First-principles data

Calculations on MgFeRhO₄ [P4₁22, no. 91] with r2SCAN+U yield a bulk modulus of 181 GPa. Calculations on Sc3CoPt2 [P4/mmm] with r2SCAN meta-GGA yield a bulk modulus of 132 GPa. With r2SCAN meta-GGA, we obtain for Ru₃Zn [P2₁/m, no. 11] a shear modulus of 119 GPa and a Young's modulus of 307 GPa. Calculations on Mn₃As [Cmcm, no. 63] (double counting: fixed, bands: r2scan, kelvin: 600) with r2SCAN+DMFT at 600 K with a fixed double counting, paramagnetic, with an assumed rate for phonons yield a resistivity at 600 K by DMFT of 188 μΩ cm and a Seebeck coefficient at 600 K by DMFT of 0.7 μV/K.